When TlEuS2 (space group R-3m) is calculated with DFT-PBEsol, the 300 K current-weighted mean free path of conduction electrons is 3.7 nm and the absolute value of the transport spin polarization is 0.0 %. When MnIr5 (space group Cmmm) is calculated with DFT-PBEsol, the 300 K current-weighted mean free path of conduction electrons is 6.8 nm and the current spin polarization (majority spin positive) is 22 %. We ran DFT-PBEsol on MnNi₃ (space group No. 139) and found that its 300 K current-weighted mean free path of conduction electrons is 13 nm and its current spin polarization (majority spin positive) is 64 %.